First-principles data

rigid-ion Morse (force field) run on ilmenite-type GeMgO3 (R-3, no. 148) finished: unit cell volume (hexagonal axes, Z = 6) = 297.8 Å³, volume per atom = 9.925 Å³
HSE06 hybrid DFT run on tetragonal AsNdOZn (P4/nmm, no. 129) finished: unit cell volume = 148.4 Å³, number of atoms in the cell = 8
r2SCAN meta-GGA run on Dy4S3Br (P63/mmc) finished: unit cell volume = 351.4 Å³, number of formula units Z = 2
HSE06 hybrid DFT run on tetragonal Cl2O2Rb2Th (I4/mmm, no. 139) finished: unit cell volume = 355.6 Å³, number of atoms in the cell = 14
r2SCAN meta-GGA run on monoclinic BiS2Zr (C2/c, no. 15) finished: unit cell volume (16 atoms) = 392.8 Å³, volume per atom = 24.55 Å³
DFT (PBEsol) run on rhombohedral Mg3Nb2 (R-3m, no. 166) finished: unit cell volume (hexagonal axes, 15 atoms) = 291.2 Å³, volume per atom = 19.41 Å³
HSE06 hybrid DFT run on tetragonal AlInSe2 (I4/mcm, no. 140) finished: unit cell volume = 412.3 Å³, number of atoms in the cell = 16
MACE-MPA-0 (machine-learned potential) run on tetragonal AgGdSe2 (I41md, no. 109) finished: unit cell volume = 408.4 Å³, number of formula units Z = 4, volume per atom = 25.53 Å³